{"formula": "LiBiSe2", "sg": "Fd-3m", "case": "(100) slab", "xc": "r²SCAN+rVV10", "specific surface energy [J/m2]": 0.43}
{"formula": "permanganate of potash", "sg": "Pnma", "xc": "DFT (r2SCAN)", "mean Bader atomic volume of potassium [Å³]": 19.1, "mean Bader atomic volume of manganese [Å³]": 7.0, "mean Bader atomic volume of oxygen [Å³]": 17.0}
{"formula": "Sr2LaUO6", "sg": "P21/c", "xc": "r²SCAN+U", "cell volume per atom [Å^3/atom]": 16.4}
{"formula": "As4S5", "sg": "P21", "xc": "hybrid DFT (HSE06)", "calculated bandgap [eV]": 2.49}
{"formula": "ScPt5Sb", "sg": "P4/mmm", "case": "121Sb Mössbauer spectrum", "xc": "DFT (r2SCAN)", "Sb Mössbauer isomer shift with respect to InSb [mm/s]": 2.67, "antimony nuclear quadrupole coupling e²Qq [mm/s]": 0.17, "principal component of the electric field gradient at the antimony site [×10²¹ V/m²]": -0.40, "η of the EFG at Sb": 0.00}
{"formula": "AgCrSnS3", "sg": "Cmcm", "xc": "DFT (r2SCAN)", "energy above the convex hull [meV per atom]": 54, "E_coh [eV atom⁻¹]": 3.68, "mass density [g/cc]": 4.91, "formation energy with SOC [eV atom⁻¹]": -0.601}
{"formula": "FeRuAlP", "sg": "Pmm2", "case": "2 + 2 superlattice", "xc": "SevenNet-l3i5 (machine-learned potential)", "cell volume per atom [Å^3/atom]": 13.5}
{"formula": "Ge4SeS3", "sg": "Pm", "xc": "r²SCAN+rVV10", "energy above the convex hull [meV per atom]": 74, "E_coh [eV atom⁻¹]": 3.73, "mass density [g/cc]": 4.17}